DFT results

[r²SCAN+rVV10] O2 Sr1 (Pnma): cell volume (Z = 4) = 178.2 Å³, volume per atom = 14.85 Å³
[optB88-vdW] Bi1 Cl2 Cu1 S1 (Cmcm): unit-cell volume = 449.2 Å³, number of atoms in the cell = 20
[r2SCAN meta-GGA] Mn3Ni2PtAs3 (I-4m2): cell volume = 283.0 Å³, number of formula units Z = 2
[r2SCAN meta-GGA] Ag2 Ga2 Y1 (I4/mmm): unit-cell volume (10 atoms) = 195.3 Å³, volume per atom = 19.53 Å³
[HSE06 hybrid DFT] Pt5CdSi (P4/mmm): unit cell volume = 110.5 Å³, number of atoms in the cell = 7
[r2SCAN meta-GGA] ZrPdLi (Fmm2): conventional cell volume = 205.9 Å³, number of formula units Z = 4
[DFT-LDA] SrIr2B2 (Fddd): unit-cell volume = 595.9 Å³, number of formula units Z = 8
[r2SCAN meta-GGA] SnNb(PO4)2 (C2/m): unit-cell volume = 328.3 Å³, number of formula units Z = 2
[PET-OMAD-S (machine-learned potential)] Ga4 N3 P1 (P-43m): volume of the unit cell (8 atoms) = 106.7 Å³
[r2SCAN meta-GGA] B3N2As (I-4m2): unit cell volume (12 atoms) = 98.35 Å³, volume per atom = 8.196 Å³
[r²SCAN+rVV10] Ag2 Cd1 S6 Se2 Sn3 (R-3m): volume of the unit cell (hexagonal axes, 42 atoms) = 971.9 Å³
[PW91] Fe1 Mn1 O6 Sr2 (P4/mmm): unit cell volume = 114.9 Å³, number of formula units Z = 1
[r²SCAN+D3(BJ)] Al3 As1 P2 (Imm2): cell volume (12 atoms) = 252.9 Å³
[DFT (PBEsol)] FeZnTe2 (P-4m2): unit cell volume (4 atoms) = 106.3 Å³, volume per atom = 26.57 Å³
[r2SCAN meta-GGA] Li2AgF4 (C2/c): conventional cell volume = 305.5 Å³, number of formula units Z = 4
[DFT (PBEsol)] Bi8 Cd1 Ni1 (C222): unit cell volume (Z = 2) = 570.5 Å³
[PET-OMat-S (machine-learned potential)] Cd1 Pb3 Te4 (Pmm2): cell volume (8 atoms) = 276.5 Å³, volume per atom = 34.56 Å³
[r²SCAN+U+rVV10] Cl8 Cs3 Mn1 Na3 (R-3m): conventional cell volume (hexagonal axes, 45 atoms) = 1365 Å³
[r²SCAN+D3(BJ)] BeZnI3Br (P1): volume of the unit cell = 210.2 Å³, number of formula units Z = 1
[r2SCAN meta-GGA] Ag1 Cu2 F8 Pd1 (C2/m): unit cell volume (Z = 2) = 307.9 Å³
[r2SCAN meta-GGA] 4H-ZnS (P6₃mc): unit cell volume = 156.6 Å³, number of atoms in the cell = 8
[DFT (PBEsol)] wurtzite CdSe: volume of the unit cell = 112.1 Å³, number of atoms in the cell = 4
[DFT (PBE)] Ga1 Te2 Tl1 (I4/mcm): unit cell volume = 514.8 Å³, number of atoms in the cell = 16
[DFT (PBEsol)] Ge1 O8 Pb1 Si2 (C2): cell volume (Z = 2) = 361.7 Å³, volume per atom = 15.07 Å³
[SCAN] rock salt KF: volume of the unit cell (8 atoms) = 148.5 Å³, volume per atom = 18.56 Å³
[HSE06 hybrid DFT] ordered Cs₀.₅Rb₀.₅CdAs (P-3m1): unit cell volume (6 atoms) = 204.8 Å³
[PET-OMAD-S (machine-learned potential)] VTaSiGe (Pmmm): unit cell volume = 117.3 Å³, number of atoms in the cell = 8
[PET-OMat-S (machine-learned potential)] Nb1 Pd3 Zn2 (P4/mmm): conventional cell volume = 90.82 Å³, number of formula units Z = 1, volume per atom = 15.14 Å³
[r²SCAN+rVV10] B1 K1 S2 (Immm): cell volume (16 atoms) = 351.5 Å³
[PET-MAD-S 1.6 (machine-learned potential)] Ge3 N8 Si2 Ti1 (Pm): cell volume = 166.5 Å³, number of atoms in the cell = 14
[MS-B86bl] C3 Hf2 Nb1 (P-3m1): unit cell volume = 71.82 Å³, number of formula units Z = 1
[DFT (PBEsol)] ordered Hf₀.₅Zr₀.₅C (P4/nmm): conventional cell volume (8 atoms) = 99.77 Å³